Calculated properties

1. tetragonal Mo<sub>2</sub>AlRh (space group P4/mmm, tetragonal): DFT (PBEsol) (remark: doubtful: the cell is unstable against strain in DFT) C<sub>11</sub> 247.3 GPa, C<sub>12</sub> 309.1 GPa, C<sub>13</sub> 163.2 GPa, C<sub>33</sub> 338.3 GPa, C<sub>44</sub> 102.3 GPa
2. paraelectric SbSI (space group Pnma): revPBE (remark: it relaxed far from the starting structure; from a calculation that gave no moduli) C<sub>11</sub> 0.8 GPa, C<sub>12</sub> -0.1 GPa, C<sub>13</sub> 0.2 GPa, C<sub>33</sub> 0.7 GPa, C<sub>44</sub> 0.0 GPa, C<sub>66</sub> -0.1 GPa
3. orthorhombic KCN (space group Pmmn, orthorhombic): vdW-DF3-opt2 (remark: in the model cell's axes, which needn't be the real crystal's) C<sub>11</sub> 29.7 GPa, C<sub>12</sub> 3.1 GPa, C<sub>13</sub> 22.9 GPa, C<sub>33</sub> 44.0 GPa, C<sub>44</sub> 2.5 GPa, C<sub>66</sub> 4.2 GPa
4. trigonal SrMgZn<sub>2</sub>In<sub>2</sub> (space group P-3m1, trigonal): PET-OMat-S (machine-learned potential) C<sub>11</sub> 63.51 GPa, C<sub>12</sub> 38.53 GPa, C<sub>13</sub> 17.71 GPa, C<sub>33</sub> 45.89 GPa, C<sub>44</sub> -13.20 GPa
5. rhombohedral Co<sub>2</sub>Pt<sub>3</sub>Ni<sub>2</sub> (space group R3m, rhombohedral): SevenNet-l3i5 (machine-learned potential) C<sub>11</sub> 270.3 GPa, C<sub>12</sub> 170.7 GPa, C<sub>13</sub> 136.3 GPa, C<sub>33</sub> 215.2 GPa, C<sub>44</sub> -22.73 GPa
6. face-centered tetragonal In: HSE06 hybrid DFT (remark: from a calculation that gave no moduli) C<sub>11</sub> 48.3 GPa, C<sub>12</sub> 31.4 GPa, C<sub>13</sub> 41.0 GPa, C<sub>33</sub> 40.4 GPa, C<sub>44</sub> 5.9 GPa, C<sub>66</sub> 2.9 GPa [measured: C11 = 45.1 GPa (tetragonal, In type), C12 = 39.5 GPa (single crystal, 293 K), C13 = 41.51 GPa (tetragonal, single crystal, 300 K, adiabatic), C33 = 44.4 GPa (single crystal, 293 K), C44 = 6.55 GPa (single crystal, 293 K), C66 = 12 GPa (tetragonal, In type)]
7. tetragonal Pt<sub>4</sub>AuNi<sub>5</sub> (space group P4/mmm, tetragonal): DFT (PBEsol) C<sub>11</sub> 388.3 GPa, C<sub>12</sub> 157.7 GPa, C<sub>13</sub> 193.6 GPa, C<sub>33</sub> 286.7 GPa, C<sub>44</sub> 125.3 GPa, Poisson's ratio from the Hill-averaged bulk and shear moduli 0.323
8. trigonal MgNi<sub>3</sub>Ag<sub>2</sub> (space group P-3m1, trigonal): EAM (force field) C<sub>11</sub> 178.9 GPa, C<sub>12</sub> 93.41 GPa, C<sub>13</sub> 59.54 GPa, C<sub>33</sub> 127.2 GPa, C<sub>44</sub> 14.58 GPa